First-principles data

C₁₁H₅F₄NO (P1̄) was studied in r2SCAN+rVV10, where its shear modulus equals 5.8 GPa, its tensile modulus equals 15.6 GPa, its Poisson ratio (ν) equals 0.34, its calculated density equals 1.86 g cm⁻³, its bulk modulus under hydrostatic loading equals 13.8 GPa and its A^U equals 16. Sr3Si8P14 (P21/c) was studied in DFT-r2SCAN, where its shear modulus equals 38.2 GPa, its tensile modulus equals 93.6 GPa, its Poisson ratio (ν) equals 0.22, its calculated density equals 2.83 g cm⁻³, its bulk modulus under hydrostatic loading equals 55.8 GPa and its A^U equals 0.30. Ba₃MnUS₆ (R3̄c) was studied in r2SCAN+rVV10, where its shear modulus equals 32.6 GPa, its tensile modulus equals 81.8 GPa, its Poisson ratio (ν) equals 0.26, its calculated density equals 5.23 g cm⁻³, its bulk modulus under hydrostatic loading equals 55.9 GPa and its A^U equals 0.16. Ba₂AgO₄ (I4/mmm) was studied in DFT-r2SCAN, where its shear modulus equals 49.3 GPa, its tensile modulus equals 127 GPa, its Poisson ratio (ν) equals 0.29, its calculated density equals 6.56 g cm⁻³, its bulk modulus under hydrostatic loading equals 101 GPa and its A^U equals 0.32.